hexagonal NaLuO<sub>2</sub> in P6<sub>3</sub>/mmc by r²SCAN+D3(BJ)-ATM → unit-cell volume 104.8 Å³, number of atoms in the cell 8
monoclinic GeSi<sub>2</sub>N<sub>4</sub> in Pm by PET-OMat-S (machine-learned potential) → volume of the unit cell 158.0 Å³, number of formula units Z 2
Ge7Si5 in Pm by r2SCAN → unit cell volume 259.1 Å³, number of formula units Z 1
tetragonal La<sub>2</sub>ZnSb<sub>4</sub> in P-4m2 by r²SCAN+rVV10 → cell volume (7 atoms) 199.0 Å³